Crystal, Symmetry, System, Functional, Remark, Specific surface energy [J m-2]
Ni5Pd, P-6m2, "(11-20) slab, slab thickness = 3.8 Å", DFT-r2SCAN, -, 2.03
Ge2Pt2Th, P4/nmm, (101) slab, DFT-r2SCAN, -, 1.35
GeLaRh2Sn, P4/nmm, "(100) slab, outermost layer GeLaRh2Sn, subsurface GeLaRh2Sn", DFT-r2SCAN, -, 1.05
Al3AsCr4Mg4S16, P2/m, (102) slab, DFT-r2SCAN, -, 0.93
Ca5P8, C2/m, "(131) slab, outermost layer P, subsurface P and Ca5P4", DFT-r2SCAN, -, 0.65
HfLi8O6, P6_3cm, (10-10) slab, DFT-r2SCAN, -, 0.66
B2 CdSc, Pm-3m, "(111) slab, outermost layer half a layer of Cd, subsurface Sc", DFT-r2SCAN, -, 1.39
CoHf5, Cmcm, "(101) slab, NSP calculation", DFT-r2SCAN, -, 1.79
full-Heusler AlFe2V, -, "(210) slab, NSP calculation", DFT-r2SCAN, -, 3.64
BaCuO3Sr, C2/m, "(100) slab, outermost layer BaSrO2, subsurface Cu2O2", DFT-r2SCAN, -, 0.56
Ca2Pd2Ag, Immm, "(001) surface, ending in Ca over Pd2Ag", DFT-r2SCAN, -, 0.90
D024 Pd3Zr, P6_3/mmc, (0001) slab, r2SCAN+rVV10, -, 2.04
BiN2STi4, P-6m2, "(11-20) slab, slab thickness = 4.8 Å", DFT-PBEsol, -, 1.61
MnNiPtV, Pmmm, "(111) slab, outermost layer MnNiPtV, subsurface MnNiPtV", DFT-r2SCAN, -, 2.15
Rb2Sn2Te3, I2_13, (211) slab, DFT-r2SCAN, -, 0.17
AuCoSn4, P4/mmm, "(101) slab, slab thickness = 14.8 Å", r2SCAN+rVV10, -, 0.70
V3C, Pnma, "(010) surface, 6.5 Å film", SevenNet-l3i5 (machine-learned potential), -, 2.99
CsAuF6, R-3m, "(11-20) surface, 16.1 Å film", PBEsol+D3, -, 0.23
orthorhombic scandium molybdate, -, "(010) slab, outermost layer 4 O, subsurface Mo and 2 Mo", DFT-r2SCAN, -, 0.60
Ag3Ga8Y3, Immm, (001) slab, DFT-r2SCAN, -, 1.10
Ca3Au2Bi2, Cmmm, "(111) surface, ending in Au over Ca", r2SCAN+rVV10, -, 0.75
Ru3W, P-6m2, (0001) slab, DFT-r2SCAN, -, 2.43
akimotoite (magnesium metasilicate), -, "(01-12) slab, outermost layer O, subsurface O and Mg", DFT-r2SCAN, -, 1.46
Mn2Ir, Cmcm, (021) surface, DFT-r2SCAN, -, 2.05
B2NiO6Zn, R-3, "(2-1-16) slab, NSP calculation", r2SCAN+U, -, 1.32
CuPS, P61, (11-20) surface, r2SCAN+rVV10, -, 0.70
AgAl2CuS4, I-4, (102) slab, DFT-r2SCAN, -, 0.64
C5H10CuO6, P2_1, "(001) slab, outermost layer O, subsurface 2 H", r2SCAN+rVV10, -, 0.17
Ga4O8Si, C2/m, "(001) slab, slab thickness = 22.6 Å", HISS, doubtful: it includes the strain energy of another functional's geometry, 1.61
Ca4YS5, I4/mmm, "(101) surface, ending in half a plane of S over Ca, S, Ca, S and Y", DFT-r2SCAN, -, 1.11
ullmannite-type PdSSb, P2_13, "(210) slab, outermost layer S (out of Sb2S2), subsurface half a layer of Pd, Sb2S (out of Sb2S2) and Pd", DFT-r2SCAN, -, 0.70
Fe2OTe3Zn2, P-4m2, (102) slab, DFT-r2SCAN, perhaps lowered by a distortion, 0.30